Simulation summary

Cd2P3Cl (space group C2/c, monoclinic) by hybrid DFT (HSE06) -> volume of the unit cell 548.9 Å³, number of formula units Z 4
TlLaGa4I8 (space group I-4, tetragonal) by r2SCAN+rVV10 -> unit cell volume 1009 Å³, number of formula units Z 2, volume per atom 36.03 Å³
In3Y4Fe2 (space group P2/m, monoclinic) by MS-B86bl -> cell volume V (9 atoms) 213.2 Å³, volume per atom 23.69 Å³
KF (space group F-43m, cubic) by r2SCANh -> unit cell volume (Z = 4) 202.6 Å³, volume per atom 25.32 Å³
Cd3HgSb4AsP3 (space group Cm, monoclinic) by HISS -> volume of the conventional unit cell (24 atoms) 574.1 Å³
Al4SbAs3 (space group P-43m, cubic) by DFT (PBEsol) -> unit cell volume (8 atoms) 194.7 Å³, volume per atom 24.34 Å³
TiIrGe (space group P-62m, hexagonal) by PET-MAD-S 1.6 (machine-learned potential) -> unit-cell volume 137.0 Å³, number of atoms in the cell 9, volume per atom 15.22 Å³
Kr (space group Im-3m, cubic) by vdW-DF3-opt1 -> volume of the conventional unit cell 86.06 Å³, number of atoms in the cell 2
Rb5ZnGeBr3 (space group P4/mmm) by DFT (r2SCAN) -> unit cell volume (40 atoms) 1709 Å³, volume per atom 42.73 Å³
CdZn3Se4 (space group R3m) by hybrid DFT (HSE06) -> unit-cell volume (hexagonal axes) 589.1 Å³, number of atoms in the cell 24
chalcopyrite MgSiP2 (space group I-42d) by BEEF-vdW -> unit cell volume 338.1 Å³, number of formula units Z 4
Sc4SiTe3 (space group P2/c, monoclinic) by r2SCAN+rVV10 -> volume of the unit cell 387.0 Å³, number of atoms in the cell 16
Zr4BSe3 (space group P63/mmc) by DFT (r2SCAN) -> unit cell volume 301.8 Å³, number of formula units Z 2, volume per atom 18.86 Å³
AlTaO4 (space group C2/c, monoclinic) by DFT (PBEsol) -> cell volume V 226.0 Å³, number of formula units Z 4
LaNpF6 (space group Amm2, orthorhombic) by DFT (r2SCAN) -> volume of the unit cell 217.0 Å³, number of atoms in the cell 16, volume per atom 13.56 Å³
BaSrPdSi3 (space group Fmmm, orthorhombic) by DFT (r2SCAN) -> unit cell volume (48 atoms) 1179 Å³
BaScGe (space group P4/nmm, tetragonal) by DFT (PBE) -> unit cell volume 179.8 Å³, number of formula units Z 2, volume per atom 29.96 Å³
VCrB (space group Cmcm, orthorhombic) by DFT (PBE) -> volume of the conventional unit cell (Z = 4) 119.5 Å³
Y4Co4Ga (space group C2/m, monoclinic) by MS-PBEl -> cell volume 341.3 Å³, number of atoms in the cell 18, volume per atom 18.96 Å³
Al6GaP3As4 (space group R3m, rhombohedral) by hybrid DFT (HSE06) -> unit cell volume (hexagonal axes) 918.4 Å³, number of formula units Z 3, volume per atom 21.87 Å³
chalcopyrite MgGeP2 by DFT (PBE) -> unit-cell volume 360.6 Å³, number of formula units Z 4
Pb3SnSe4 (space group R-3m, rhombohedral) by GFN1-xTB (tight binding) -> volume of the conventional unit cell (hexagonal axes) 600.0 Å³, number of formula units Z 3
HfSn2Te6 (space group P-3m1, trigonal) by r2SCAN+D3(BJ) -> volume of the unit cell (Z = 1) 290.0 Å³
TiNbMoAl (space group P4mm, tetragonal) by HSEsol -> conventional cell volume 63.81 Å³, number of atoms in the cell 4